r2SCAN+U run on CaCr₂O₄ [Cmcm] finished: electron effective mass = 4.00 m_e
DFT (r2SCAN) run on NiRh3 [P4/mmm] finished: optical reflectivity R at 450 nm = 76 %, optical reflectivity R at 550 nm = 79 %, optical reflectivity R at 633 nm = 80 %, optical reflectivity R at 650 nm = 80 %
AM05 run on Mg₄In₃Ga [P4/mmm] finished: electronic DOS in a window of about ±0.2 eV centered on the Fermi energy = 0.356 states/eV per atom
r2SCAN+rVV10 run on YZrN2 [P63/mmc] finished: density = 6.59 g cm⁻³, decomposition energy (negative if stable) = 88 meV/atom, atomization energy per atom = 6.95 eV atom⁻¹, DOS at EF = 0.29 per eV per atom
r2SCAN+rVV10 with HSE06 band edges run on Zn(NH₃)CO₃ [Pna2₁], S_N center finished: (+/−) transition level above the valence band = 3.03 eV, (+/−) transition level below the conduction band = 2.77 eV
DFT (r2SCAN) run on Zn₄O₃S [I4̄2m] finished: minimum zinc–oxygen bond distance d_min = 1.98 Å, minimum zinc–sulfur bond distance d_min = 2.27 Å
a learned potential, in random cells that it relaxed and DFT didn't run on Y₆Sc₃C₂N₆ [P3̄1m], pair: Sc Y finished: ordering energy from a machine-learning potential, with cells relaxed by the potential rather than by DFT = -18 meV/atom
r2SCAN+rVV10 run on P63/mmc Os(0001) on P6/mmm HfB2(0001) finished: W_sep = 5.86 J m-2, shortest nearest-neighbor distance across the interface = 2.65 Å, work function difference (film minus the substrate) = 0.663 eV
DFT (r2SCAN) run on Ti₂CrMnIr₂Al₂ [P4̄m2] finished: average Bader charge of Ti = 1.43 e, average Bader charge of Cr = 0.30 e, average Bader charge of Mn = -0.47 e, average Bader charge of Ir = -3.19 e, average Bader charge of Al = 1.85 e
hybrid DFT (HSE06) run on B substituting for Si at the type-A NiSi₂(111)/Si(111) interface, incorporated dose: 1.95x10^14 at/cm2 (remark: the Fermi level reaches a band edge; a lone dopant may differ; an idealized interface; the same calculation in r2SCAN failed its lab check) finished: electron SBH = 1.13 eV, Schottky barrier height for holes = 0.02 eV
r2SCAN+D4 run on Ga₂CrTe₃ [R3m] finished: ΔHf = -0.26 eV atom⁻¹
DFT (r2SCAN) run on SrSn₄(PO₄)₆ [R3̄] finished: static dielectric constant = 7.7